DFT results

* RuTa₂B₂ (P4/mbm, no. 127): r²SCAN nearest neighbours (B–B) 1.89 Å, nearest neighbours (Ru–B) 2.34 Å, nearest neighbours (Ta–B) 2.44 Å
* Rb3Sc3PaTe8 (R-3m): r2SCAN+rVV10 nearest neighbours (Sc–Te) 2.95 Å, nearest neighbours (Pa–Te) 3.09 Å, nearest neighbours (Rb–Te) 3.61 Å
* FeNiMg₃₀O₃₂ (P4/mmm, no. 123): r2SCAN+U nearest neighbours (Mg–O) 2.05 Å, nearest neighbours (Fe–O) 2.10 Å, nearest neighbours (Ni–O) 2.11 Å
* C₂₄H₂₈LiN₈PrS₄ (I4̄, no. 82): r2SCAN+rVV10 nearest neighbours (C–H) 1.08 Å, nearest neighbours (C–N) 1.34 Å, nearest neighbours (C–S) 1.72 Å, nearest neighbours (Li–N) 2.29 Å, nearest neighbours (Pr–N) 2.67 Å
* Ca₂Si (P6₃/mmc, no. 194): r²SCAN nearest neighbours (Ca–Si) 2.93 Å, nearest neighbours (Ca–Ca) 3.41 Å
* Rb2ThBr2Cl4 (I4/mmm): r2SCAN+rVV10 nearest neighbours (Th–Cl) 2.66 Å, nearest neighbours (Th–Br) 2.84 Å, nearest neighbours (Rb–Br) 3.72 Å
* In₂PdSr₈ (C2/m, no. 12): r²SCAN nearest neighbours (Sr–Pd) 3.21 Å, nearest neighbours (Sr–In) 3.40 Å
* BiCsTeO₆ (P312, no. 149): r²SCAN nearest neighbours (Te–O) 1.95 Å, nearest neighbours (Bi–O) 2.12 Å, nearest neighbours (Cs–O) 3.09 Å
* CdCeNa₂Se₄ (P2/m, no. 10): r2SCAN+rVV10 nearest neighbours (Cd–Se) 2.83 Å, nearest neighbours (Ce–Se) 2.84 Å, nearest neighbours (Na–Se) 2.93 Å
* Ag₆PtBa₁₂ (R3̄, no. 148): r²SCAN nearest neighbours (Ba–Pt) 3.11 Å, nearest neighbours (Ba–Ag) 3.28 Å
* Y₂LaCa (R3̄m, no. 166): r²SCAN nearest neighbours (La–Y) 3.64 Å, nearest neighbours (Ca–Ca) 3.70 Å
* AsSeS (P2₁, no. 4): r2SCAN+rVV10 nearest neighbours (As–S) 2.26 Å, nearest neighbours (Se–Se) 2.33 Å